Simulation summary

compound; symmetry; case; method; remark; result; measured
YTeCl; P21/m; -; r²SCAN+D4; without LO-TO splitting; top optical phonon 224 cm⁻¹; -
Cd(OH)2; P21; -; rev-vdW-DF2; -; "depth of the polar well 55.7 meV per atom; barrier to reversing the polarisation 55.7 meV per atom"; -
CaLuRbSe3; P21/m; -; r²SCAN+rVV10; -; "density 5.29 g/cm³; cohesive energy 4.68 eV/atom"; -
SnGeO4; Cmmm; -; r²SCAN; -; volume 11 Å³ per atom; -
MgO2Zn; P-4m2; +2% biaxial strain in the (100) plane; CHGNet 0.3.0 (machine-learned potential); -; "energy relative to the unstrained cell 5.548 meV/atom; mean in-plane stress, positive in tension 3.523 GPa"; -
ScInYN3; P3m1; -; GGA-PBE; doubtful; hole mass (harmonic mean over directions) 0.425 m_e; -
β-CdIn2Se4; I-4; -; PBEsol+D3; -; mean electron mass 0.10 electron masses; CdIn2Se4 (α, P-42m): electron mass = 0.15 m_e (300 K, thermoelectric power)
HoTiO3; Pnma; compare: elements; DFT-LDA; 4f moments left out; largest moment on an atom in LDA 0.51 μB; -